Formula, Symmetry, Case, experiment, Functional, Remark, Result
AlSb(110) (F-43m) deposited on CuAlO2(01-12) (R-3m), -, -, -, r2SCAN+rVV10, -, work of separation 0.978 J/m²; shortest distance across 1.92 Å; interface dipole 1.17 eV
monoclinic Ca2In2Bi3, C2/m, -, -, r2SCAN+rVV10, -, states at the Fermi level 0.22 per eV per atom
orthorhombic Na3HF2, Immm, -, -, DFT (r2SCAN), -, electron density of states mass 0.72 m_e; effective density of conduction states at 300 K 1.5e+19 per cm³; distance to the next conduction band 2.78 eV; hole mass 3.5 m_e; hole density of states mass 13 m_e; effective density of valence states at 300 K 1.1e+21 per cm³
tetragonal Sr2CeYCu2RuO10, I4mm, -, -, r2SCAN+U, -, net moment 0.00 μB/atom
BaLaPdS3, Cmcm, -, -, r2SCAN+rVV10, -, permittivity at 633 nm (ε1) 5.7; permittivity at 633 nm (ε2) 1.5
monoclinic In3AlP3As, Cm, -, -, hybrid DFT (HSE06), -, theoretical band gap 1.71 eV
ZnGeAsP, R3m, -, -, DFT (r2SCAN), -, states at the Fermi level 0.033 per eV per atom
(11-20)-oriented rhombohedral Co3Ni2 surface, R-3m, t_film = 4.9 Å, -, DFT-PBEsol, -, work function 4.54 eV
K3Ni2PaO6, C2/m, -, -, r2SCAN+U, -, "sizes of spin moments (with spin-orbit coupling, Ni) 1.70 μB; net spin moment (with spin-orbit coupling) 3.99 μB per formula unit"
tetragonal TiSn2O6, P42/mnm, -, -, GW (G₀W₀@r2SCAN), -, theoretical least direct gap 3.94 eV; quasiparticle weight at valence top 0.75; quasiparticle weight at conduction bottom 0.75; theoretical band gap with spin-orbit coupling 3.94 eV; theoretical least direct gap with spin-orbit coupling 3.94 eV
Li2TiF6, P42/mnm, "(110) surface, ending in F over 2 F", -, DFT (r2SCAN), -, outer atoms move out from slab middle (F) 0.00 Å
orthorhombic MgHfO3 (magnesium hafnate), Cmcm, -, -, DFT-PBEsol, -, lowest optical phonon at the zone centre (negative if imaginary) -34.39 cm⁻¹; mean electronic relative permittivity 4.371; long-wavelength refractive index (mean over directions) 2.091
KLiCeBr6, P-31c, -, -, r2SCAN+rVV10, -, volume 33.7 Å³/atom
CaLaPt2, Amm2, -, -, DFT (r2SCAN), -, absorption of a small sphere in water (400 to 700 nm) 13 μm²/μm³; absorption of a small sphere in water (700 to 1350 nm) 7.3 μm²/μm³
rhombohedral KBa3Bi2In2O12, R-3m, -, -, DFT (r2SCAN), the magnetic order is undecided, largest atomic moment 0.30 μB; magnetisation 0.04 T; size of the spin polarisation at Fermi level 91 %; lead of parallel spins over the best other order 0.0 meV per magnetic atom
FeTiO3, Pnma, on the lattice of CdTiO3, "unstrained FeTiO3 (ilmenite, R-3): ordered moment = 4 μB (for Fe)", MVS, -, largest spin moment on one atom 3.775 μB
cubic Gd3GaN, Pm-3m, -, -, DFT (r2SCAN), the magnetic order is undecided, largest atomic moment 7.00 μB; magnetisation 2.30 T; size of the spin polarisation at Fermi level 43 %; lead of parallel spins over the best other order 3 meV per magnetic atom
BiInSb2Se6, Cm, -, -, optB86b-vdW, -, theoretical band gap 0.46 eV
tetragonal Cs3MnH5, I4/mcm, "K at the Cs position (8-fold site), substitution level 1/12", -, DFT (LDA), -, net spin moment of the cell 20 μB; largest spin moment on one atom 4.403 μB
monoclinic Cd2Si2AsP3, C2, "O at the P position, 4c site (0.25, 0.24, 0.3)", -, r2SCAN with HSE06 band edges, -, zero phonon line (hole capture at charge -1) 1.36 eV; relaxation energy (hole capture at charge -1) 0.69 eV; mean phonon energy (hole capture at charge -1) 25 meV; classical barrier to nonradiative capture (hole capture at charge -1) 0.16 eV; emission peak if radiative (hole capture at charge -1) 0.67 eV; emission width at 300 K (hole capture at charge -1) 0.46 eV
tetragonal BaMgO2, P4/mmm, -, -, vdW-DF2, -, theoretical band gap 0.17 eV
Dy6CoTe2, P-62m, -, -, r2SCAN+rVV10, -, density 9.23 g/cm³
(100)-oriented tetragonal WCo2Pt surface, I-4m2, t_film = 9.1 Å, -, r2SCAN+rVV10, -, work function 4.97 eV
rhombohedral Ta2VCr3, R-3m, -, -, DFT (r2SCAN), -, states at the Fermi level 0.56 per eV per atom
monoclinic Sr2NiPtO6, C2/m, -, -, r2SCAN+U, -, nearest neighbours (Pt–O) 1.95 Å; nearest neighbours (Ni–O) 2.02 Å; nearest neighbours (Sr–O) 2.49 Å
hexagonal Sc2MoFe3, P63/mmc, -, -, DFT (r2SCAN), -, absorption of a small sphere in water (400 to 700 nm) 13 μm²/μm³; absorption of a small sphere in water (700 to 1350 nm) 4.4 μm²/μm³
tetragonal Ti2Mo2Ru, I4/mmm, "ε_[100] = -1.2%, uniaxial", -, DFT (r2SCAN), -, "density of states within about 0.2 eV of the Fermi level 0.475 states/eV per atom; energy relative to the unstrained cell 2.935 meV/atom; uniaxial stress, positive in tension -4.626 GPa"
trigonal PbUHfO6, P-31c, -, -, DFT (r2SCAN), -, energy above hull 82 meV/atom; cohesive energy 6.49 eV/atom; density 8.38 g/cm³; formation energy with spin-orbit coupling -2.953 eV/atom
monoclinic AgIrS2, P21/m, -, -, HSE06 + SOC, -, undoped Seebeck coefficient (900 K) -461 μV/K
tetragonal Cu2GaAlSe4, I-42m, "Cu-on-Ga antisite defect, at the chemical potential limit most favorable to the defect", -, r2SCAN with HSE06 band edges, further charges may be stable, formation energy with Fermi level in mid gap 0.10 eV
CuCo2(AsO4)2, P-1, -, -, r2SCAN+U, -, rms displacement along one axis at 0 K (Cu) 0.042 Å; rms displacement along one axis at 0 K (Co) 0.043 Å; rms displacement along one axis at 0 K (As) 0.035 Å; rms displacement along one axis at 0 K (O) 0.058 Å
tetragonal Ag2TeI4, I4/m, -0.8% (100) biaxial strain, -, DFT (r2SCAN), -, lowest optical phonon at the zone centre (negative if imaginary) 33.30 cm⁻¹